Simulation summary

AlP (100)/TaVO5 (100)
functional: r²SCAN+rVV10 with HSE06 band edges
valence band offset ΔE_v (positive if lower in the substrate): 2.28 eV
conduction band offset ΔE_c (positive if lower in the substrate): 1.05 eV

In1 P1 (#216), Fe hopping between interstitial positions, zinc-blende, 2+ charge state, unpaired electrons: 4
functional: DFT-r2SCAN
three-dimensional migration energy: 0.91 eV

Te$_{80}$Se$_{11}$Ge$_{9}$ glass
functional: r²SCAN+rVV10
remark: a learned potential made the glass
ρ: 5.466 g cm⁻³
elastic modulus: 18.715 GPa
average coordination number: 2.357
mean bond distance: 2.732 Å
formation energy: 0.072 eV per atom

H2 Mn1 O6 Pu1 (#8)
functional: r²SCAN shifted to the HSE06 gap
long-wavelength refractive index: 2.52
high-frequency relative permittivity: 6.35
n at 589 nm: 2.94
static electronic birefringence: 0.100
birefringence value (Δn) at λ = 589 nm: 0.289
photon energy hν at the 1 per micron onset of direct absorption: 1.94 eV